DFT results

[r²SCAN] Ba4MoMn3O12 in Im-3m (remark: another spin order may be lower): net moment = 11.0 μB/formula unit
[r2SCAN+rVV10] SiP in #12: net moment = 0.00 μB/formula unit
[r²SCAN] Fe2Pd6B in #225: net moment = 0.00 μB/formula unit
[r2SCAN+rVV10] Rh2InP2 in #139: net moment = 0.00 μB/formula unit
[r²SCAN] AgAlGeTe4 in #82: net moment = 0.00 μB/formula unit
[r²SCAN] BaRhBi in Pnma: net moment = 0.00 μB/formula unit
[revTPSS] Al2CuInO5 in #156: net moment = 0.14 μB/formula unit
[r2SCAN+rVV10] V2Ni5Pd in #139 (remark: another spin order may be lower): net moment = 2.23 μB/formula unit
[rev-vdW-DF2] MoVS4 in #187: net moment = 0.68 μB/formula unit
[SCAN] Sr2TiVO6 in #123 (remark: other calculations of this phase find no net moment): net moment = 1.00 μB/formula unit
[r²SCAN] Sc3RhC4 in #12: net moment = 0.00 μB/formula unit
[r²SCAN] VSe in #225 (remark: not the ground state): net moment = 3.00 μB/formula unit
[r²SCAN] KCuS2 in #15: net moment = 0.00 μB/formula unit
[r²SCAN] Na2CaRuO4 in #74: net moment = 0.00 μB/formula unit
[PBEsol] ZnNi5 in Cmmm: net moment = 1.88 μB/formula unit
[rev-vdW-DF2] hexagonal Bi2Ge2Te5: net moment = 0.00 μB/formula unit
[r²SCAN] TiNbO4(OH) in Pnma: net moment = 0.00 μB/formula unit
[r2SCAN+rVV10] KPtSb in #194: net moment = 0.00 μB/formula unit
[r²SCAN] BePt(CN)2 in #160: net moment = 0.00 μB/formula unit
[r²SCAN] InHf3N2 in #194: net moment = 0.00 μB/formula unit
[r2SCAN+rVV10] Sr3PtI3 in #11: net moment = 0.70 μB/formula unit
[r²SCAN] Fr2ZnF5 in #123: net moment = 0.00 μB/formula unit
[PBE] LaFe4Ni5In2 in P4/mbm (remark: another spin order may be lower): net moment = 11.84 μB/formula unit
[r²SCAN] Tl2HgF6 in #216: net moment = 0.00 μB/formula unit
[r²SCAN] Mg31RuC48 in #8: net moment = 0.00 μB/formula unit
[r2SCAN+rVV10] ThSeS in #11: net moment = 0.00 μB/formula unit
[PBEsol+SOC] MgCo4Zn3 in #123 (remark: another spin order may be lower): net moment = 5.20 μB/formula unit
[r2SCAN+rVV10] RbAlSiS4 in #82: net moment = 0.00 μB/formula unit
[r²SCAN] BaAgP in #187: net moment = 0.00 μB/formula unit
[rev-vdW-DF2] Zr2VMo in R-3m: net moment = 0.00 μB/formula unit
[r2SCAN+rVV10] ZnSnSe2 in #11: net moment = 0.00 μB/formula unit
[r2SCAN+U] Ni2Ge3O8 in #12: net moment = 0.00 μB/formula unit